Calculated properties

Crystal & Space group & Method & Result \\
\hline
K$_5$NaO$_2$Br$_2$ & Amm2, No. 38 & r2SCAN+rVV10 & cell volume V (20 atoms) 515.4 Å³ \\
Y4CNS2 & P2/m & DFT-r2SCAN & volume of the conventional unit cell (8 atoms) 146.6 Å³; volume per atom 18.32 Å³ \\
rhenium ditelluride (ReTe$_2$) & P$\bar{6}$m2, No. 187 & rev-vdW-DF2 & cell volume (Z = 4) 313.4 Å³ \\
Cs$_2$Tl$_3$Br$_5$ & C2/m, No. 12 & DFT-r2SCAN & unit-cell volume (20 atoms) 842.3 Å³; volume per atom 42.11 Å³ \\
Al4SeS3Cl4 & P3m1 & DFT (LDA) & unit cell volume 271.2 Å³; number of formula units Z 1 \\
TaPd & P4/mmm, No. 123 & SevenNet-l3i5 (machine-learned potential) & conventional cell volume (2 atoms) 32.96 Å³ \\
YCuIn & P$\bar{6}$2m, No. 189 & DFT-r2SCAN & cell volume (Z = 3) 188.7 Å³; volume per atom 20.97 Å³ \\
V$_2$Pt & Fmmm, No. 69 & DFT-HSE06 & conventional cell volume (Z = 4) 165.0 Å³; volume per atom 13.75 Å³ \\
wurtzite GaP & P63mc & PET-MAD-S 1.6 (machine-learned potential) & unit cell volume (Z = 2) 80.95 Å³ \\
Cd2SSe & P3m1 & PW91 & volume of the conventional unit cell (8 atoms) 219.0 Å³ \\
SiSn & F-43m & r2SCAN+rVV10 & cell volume V 217.1 Å³; number of formula units Z 4 \\
In$_2$AlSb$_3$ & Imm2, No. 44 & AM05 & unit cell volume (Z = 2) 397.7 Å³; volume per atom 33.14 Å³ \\
CsYZnS$_3$ & Cmcm, No. 63 & DFT-PBEsol & conventional cell volume 630.0 Å³; number of formula units Z 4; volume per atom 26.25 Å³ \\
Cd$_2$Hg$_4$SOTe$_4$ & C2, No. 5 & DFT-r2SCAN & conventional cell volume 715.9 Å³; number of formula units Z 2 \\
MgBeCl$_4$ & Cmcm, No. 63 & r2SCAN+rVV10 & cell volume 488.4 Å³; number of atoms in the cell 24 \\
InGa2P3 & P3m1 & PET-OMAD-S+D3(BJ) (machine-learned potential) & unit cell volume 127.4 Å³; number of formula units Z 1 \\
V$_{12}$Si$_3$P & Pmmm, No. 47 & DFT-r2SCAN & conventional cell volume 202.2 Å³; number of atoms in the cell 16 \\
BaSb$_2$ & P2$_1$/m, No. 11 & PET-OMat-S (machine-learned potential) & unit cell volume 218.3 Å³; number of atoms in the cell 6 \\
Pr$_2$Cd$_6$O$_8$(O$_2$) & C2/m, No. 12 & DFT-r2SCAN & volume of the conventional unit cell (Z = 2) 552.6 Å³; volume per atom 15.35 Å³ \\
MgAgNiAl & F$\bar{4}$3m, No. 216 & DFT-r2SCAN & unit cell volume 234.6 Å³; number of formula units Z 4 \\
NaLaTi2O6 & R3 & DFT-r2SCAN & unit cell volume (hexagonal axes) 346.7 Å³; number of formula units Z 3 \\
K8Pb3CdCl16 & C2/m & r2SCAN+rVV10 & volume of the unit cell 1669 Å³; number of formula units Z 2 \\
Ti6MoPd & I4/mmm & DFT-r2SCAN & volume of the unit cell 262.9 Å³; number of formula units Z 2; volume per atom 16.43 Å³ \\
BaSrPtI & P2$_1$/m, No. 11 & MACE-MPA-0 (machine-learned potential) & volume of the unit cell (Z = 2) 292.1 Å³; volume per atom 36.51 Å³ \\
CuAlP4 & P41 & r2SCAN+rVV10 & cell volume V 450.7 Å³; number of atoms in the cell 24; volume per atom 18.78 Å³ \\
HfPd$_2$In & P4/mmm, No. 123 & optB88-vdW & volume of the conventional unit cell (4 atoms) 74.35 Å³ \\
Na9Ga4 & Cmcm & MACE-MPA-0 (machine-learned potential) & cell volume 1381 Å³; number of formula units Z 4; volume per atom 26.56 Å³ \\
NaSeO$_4$ & P$\bar{1}$, No. 2 & DFT-r2SCAN & unit cell volume (Z = 2) 168.9 Å³ \\
Tl2Hg3Se4 & Pbcn & r2SCAN+rVV10 & cell volume V 1017 Å³; number of atoms in the cell 36; volume per atom 28.25 Å³ \\
BaNbP$_2$ & R$\bar{3}$m, No. 166 & PET-MAD-S 1.6 (machine-learned potential) & volume of the unit cell (hexagonal axes, Z = 3) 271.0 Å³ \\
NaB$_5$C & P4mm, No. 99 & DFT-PBE & unit cell volume 67.69 Å³; number of formula units Z 1; volume per atom 9.670 Å³ \\
MoAlSb & I4mm, No. 107 & vdW-DF & conventional cell volume (Z = 2) 110.0 Å³; volume per atom 18.34 Å³ \\